Simulation summary

Ca2MgMoO6 [P21/c] by PBEsol -> conventional cell volume 228.0 Å³, number of atoms in the cell 20, volume per atom 11.40 Å³
triclinic Tl3Bi2Mn2Cl13 [P1, no. 1] by r2SCAN -> conventional cell volume (20 atoms) 672.2 Å³
CdPt3O6 [Cmmm] by r2SCAN -> conventional cell volume 236.7 Å³, number of formula units Z 2
δ-Ni2Al3 [P-3m1, no. 164] by PBEsol -> conventional cell volume 67.49 Å³, number of atoms in the cell 5